With HSE06, we obtain for C_Ga-Al_Ga in α-gallium nitride a net magnetic moment of the defect with charge +2 of 1 μ_B and a net magnetic moment of the defect with charge +1 of 0 μ_B.
With HSE06, we obtain for N_O-N_O in IGZO (space group #10) (ordered alloy) a net magnetic moment of the defect with charge +1 of 1 μ_B, a net magnetic moment of the defect with charge -1 of 1 μ_B and a net magnetic moment of the defect with charge -2 of 0 μ_B.
With HSE06, we obtain for V_Zn-Ag_Zn in wurtzite zinc oxide (space group #186) a net magnetic moment of the defect with charge 0 of 1 μ_B, a net magnetic moment of the defect with charge -1 of 0 μ_B, a net magnetic moment of the defect with charge -2 of 1 μ_B and a net magnetic moment of the defect with charge -3 of 0 μ_B.
With HSE06, we obtain for In_Ga-Fe_Ga in β-gallium oxide (remark: another spin is within 0.1 eV) a net magnetic moment of the defect with charge +1 of 4 μ_B.
With HSE06, we obtain for Cᵢ-In_Si in c-silicon a net magnetic moment of the defect with charge 0 of 1 μ_B and a net magnetic moment of the defect with charge -1 of 0 μ_B.
Calculations on Al on Ti's site next to N on O's site in anatase TiO2 (space group I41/amd) with HSE06 yield a net magnetic moment of the defect with charge +4 of 0 μ_B, a net magnetic moment of the defect with charge +1 of 1 μ_B and a net magnetic moment of the defect with charge -2 of 0 μ_B.
Calculations on Sn on Hf's site next to Ti on Hf's site in monoclinic HfO2 (space group P21/c) with HSE06 yield a net magnetic moment of the defect with charge +1 of 1 μ_B, a net magnetic moment of the defect with charge 0 of 0 μ_B, a net magnetic moment of the defect with charge -1 of 1 μ_B and a net magnetic moment of the defect with charge -3 of 1 μ_B.
Calculations on V_Te-V_Te in zinc-blende cadmium telluride (space group #216) with HSE06 yield a net magnetic moment of the defect with charge +4 of 0 μ_B, a net magnetic moment of the defect with charge +2 of 0 μ_B and a net magnetic moment of the defect with charge 0 of 0 μ_B.
With HSE06, we obtain for Ti_Si-P_Si in β-silicon nitride a net magnetic moment of the defect with charge +1 of 0 μ_B, a net magnetic moment of the defect with charge 0 of 1 μ_B and a net magnetic moment of the defect with charge -2 of 1 μ_B.
Calculations on Sn_Ge-Al_Ge in diamond-cubic germanium with HSE06 yield a net magnetic moment of the defect with charge -1 of 0 μ_B.
With HSE06, we obtain for Mg on Si's site next to N on C's site in 4H-SiC (space group P63mc) a net magnetic moment of the defect with charge +1 of 2 μ_B, a net magnetic moment of the defect with charge 0 of 1 μ_B and a net magnetic moment of the defect with charge -1 of 0 μ_B.
With HSE06, we obtain for V_O-Al_Zr in ordered Hf₀.₅Zr₀.₅O₂ (space group #7) (ordered alloy) a net magnetic moment of the defect with charge +2 of 1 μ_B, a net magnetic moment of the defect with charge +1 of 0 μ_B, a net magnetic moment of the defect with charge 0 of 1 μ_B, a net magnetic moment of the defect with charge -1 of 0 μ_B and a net magnetic moment of the defect with charge -3 of 0 μ_B.